We ran PBE+D3(BJ) on a sheet of GaSe [P-6m2] (4 layers) and found that its cleaving energy is 0.30 J/m².
When LiSbS2 [C2/c, monoclinic] is calculated with DFT (r2SCAN), the static k value is 76.5.
When C15 LaIr2 (in the unit cell of LaPt2) is calculated with DFT (PBEsol), the average nearest-neighbor distance is 2.896 Å and the mean distance between the iridium site and the 6 closest atoms is 2.738 Å.
We ran r2SCAN+U on Cu2MnP2O7 [C2/c] and found that its enthalpy of formation is -1.89 eV per atom.
When In2BAs3 [I-4m2, tetragonal] is calculated with DFT (PBE), the atomic volume is 23.9 A^3/atom.
We ran DFT (r2SCAN) on NbP4 [C2/c] and found that its magnetic moment is 0.00 μB per atom.
We ran DFT (r2SCAN) on Sb2O5 [C2/c, monoclinic] and found that its density is 5.23 g/cm³, its formation energy with respect to competing phases is 112 meV atom⁻¹ and its E_coh per atom is 4.06 eV per atom. Experimentally, Sb2O5 (cubic) has a cohesive energy of 4.0952 eV per atom (0 K).
We ran a fit to the RPA's screening (on r2SCAN's bands) on TlBSe3 [Cc, monoclinic] and found that its inverse screening length μ is 1.19 Å⁻¹.
When Cr8Al3B6 [Cmmm, orthorhombic] is calculated with a learned potential, quasi-harmonic to first order, on a structure that the potential relaxed and DFT didn't, the direction-averaged linear CTE at room temperature (MLIP) is 7.4 ×10⁻⁶ K⁻¹, the average linear CTE (300–1000 K, MLIP) is 8.9 ×10⁻⁶ K⁻¹, the average Grüneisen parameter at room temperature from a machine-learning potential is 1.38, the MLIP-predicted isochoric thermal pressure coefficient at room temperature is 4.19 MPa/K, the MLIP-predicted coefficient of thermal expansion α_a at room temperature is 6.2 ×10⁻⁶ K⁻¹ and the coefficient of thermal expansion in the b direction at room temperature calculated with a machine learning interatomic potential is 8.2 ×10⁻⁶ K⁻¹.
When Si: silicon with 1 B and 2 O added, and 2 Si removed, in charge state −1, structure f3b24e is calculated with PBEsol, the ΔE vs. initial structure is 0.26 eV.
When 4H-PbI2 is calculated with DFT (r2SCAN), the electronic contribution to the dielectric constant is 5.60. As measured, PbI2 (2H, P-3m1) has an electronic permittivity of 5.9 (along c).
We ran DFT (PBE) on ZrCu4Al8 [I4/mmm] and found that its atomic volume is 14.9 A^3/atom.
We ran DFT (r2SCAN) on Al4HfZrC5 [R3m, rhombohedral] (under biaxial strain of +1% in the (0001) plane) and found that its density of states N(E) averaged over approximately E_F ± 0.4 eV is 0.144 states/eV per atom, its total energy per atom referenced to zero strain is 3.523 meV atom⁻¹ and its direction-averaged in-plane stress σ_ip (positive for tension) is 4.741 GPa.
When Ga8Se7S [P3m1, trigonal] is calculated with PBE+D3(BJ), the harmonic mean of the directional hole effective masses is 0.227 m_0.
We ran GW (G0W0@r2SCAN) on quartz (SiO2) [P3221, trigonal] and found that its calculated bandgap is 9.75 eV. Experimentally, SiO2 (P3221) has a band gap of 8.9 eV (hexagonal, direct).
When FeCo3AlSi [Immm, orthorhombic] is calculated with DFT (PBE), the calculated bandgap is 0.00 eV.
When GaBNP [P3m1, trigonal] is calculated with PET-OMAD-S (machine-learned potential), the enthalpy of formation is -0.48 eV per atom.
When HfNi2Si2 [Fmmm] is calculated with DFT (PBEsol), the bulk modulus B_0 is 192 GPa.
We ran DFT (PBEsol) on rutile MgF2 [P42/mnm, tetragonal] (under uniaxial strain of -1% in the [001] direction) and found that its lattice parameter a is 4.654 Å, its lattice parameter c is 3.033 Å, its density is 3.149 g/cm³, its average nearest-neighbor distance is 1.994 Å, its smallest first-neighbour distance of fluorine is 1.994 Å and its maximum first-shell bond length around fluorine is 1.996 Å. Measurements on unstrained MgF2 (P42/mnm) find a density of 3.18 g/cm³ (Irtran 1). Measurements on unstrained MgF2 (tetragonal, P42/mnm) find a = 4.621 Å.
We ran DFT (r2SCAN) on BaReO3 [P63/mmc, hexagonal] and found that its site magnetic moment (max.) is 1.00 μB, its saturation magnetization is 0.00 T and its energy change from FM to the most stable non-FM ordering is -304 meV per magnetic atom.
When antiperovskite Rb3AuO is calculated with r2SCAN+rVV10, the magnetic moment is 0.00 μB per atom.
When HgAl2Te4 [I-4, tetragonal] is calculated with PET-OMAD-S (machine-learned potential), the Voigt–Reuss–Hill shear modulus is 17.48 GPa, the VRH-averaged elastic modulus E is 43.60 GPa, the C11 is 41.95 GPa, the C12 is 17.44 GPa, the C13 is 23.75 GPa and the C33 is 47.22 GPa.
When elpasolite Cs2LiLaCl6 [Fm-3m] (at 3 GPa) is calculated with PET-OMat-S (machine-learned potential) (remark: without LO-TO splitting), the highest Γ-point phonon frequency is 299 cm-1.
When Sr2PI [R-3m] (on the lattice of Ca2PI) is calculated with DFT (PBEsol), the calculated bandgap is 0.90 eV.